Simulation summary

ordered In0.5Al0.5Se [C2/c] was studied in r2SCAN+rVV10, where its ratio of bulk to shear moduli (K/G) equals 1.76, its longitudinal sound velocity equals 3.03 km/s, its shear sound velocity equals 1.72 km/s, its Debye velocity equals 1.91 km/s, its Debye temperature (Θ_D) equals 192 K and its minimum lattice thermal conductivity κ_min equals 0.41 W m-1 K-1.
Co4 Cu1 Ni8 [C2/m] was studied in r2SCAN, where its plasma energy equals 5.84 eV, its Fermi velocity v_F (rms) equals 4.03 ×10⁵ m/s, its λ × ρ_0 equals 9.58 ×10⁻¹⁶ Ω m², its minimum plasma frequency equals 5.70 eV, its maximum plasma frequency equals 5.99 eV and its product of resistivity and electron mean free path along the most favourable axis equals 9.06 ×10⁻¹⁶ Ω m².
Cl6 Cs1 Ni1 Y1 [P312] was studied in r2SCAN+U+rVV10, where its valence band effective density of states N_v at 300 K equals 5e+20 cm^-3, its spacing between the uppermost valence band and the next one of like spin equals 0.00 eV and its energy spacing ΔE between the α- and β-spin valence-band tops equals 0.28 eV.
Within r2SCAN, Fe4 Ir15 Mo1 [P4/mmm] is found to have a Fermi-level density of states g(E_F) in the presence of SOC of 0.80 per eV per atom.
ordered W0.875Mo0.125Se2 [P-6m2] was studied in r2SCAN+rVV10, where its formation enthalpy equals -0.63 eV per atom.
Cs3Rb(O2)4 [I-42m] was studied in r2SCAN+rVV10, where its V/N equals 23.2 A^3/atom.
Within r2SCAN, the 193Ir Mössbauer effect in Ca1 Ir1 Mg2 [Pnma] is found to have an Ir isomer shift relative to Ir metal of 1.41 mm/s.
ordered Mg0.75Hg0.25Te [R3m] (temperature: 300) was studied in Boltzmann equation in r2SCAN+rVV10, where its Tr(κ_L)/3 at 300 K from DFT (r2SCAN) and the Boltzmann transport equation equals 2.30 W m-1 K-1, its minimum over directions of the lattice thermal conductivity κ_l at 300 K from r2SCAN Boltzmann transport equals 1.30 W m-1 K-1, its κ_ph anisotropy ratio (max/min, 300 K, r2SCAN-BTE) equals 2.15, its r2SCAN BTE mode-averaged phonon linewidth normalized by frequency at 300 K equals 3.12 % and its ratio of coherence conductivity κ_c to total lattice thermal conductivity κ_L at 300 K (BTE with the r2SCAN functional) equals 4.52 %.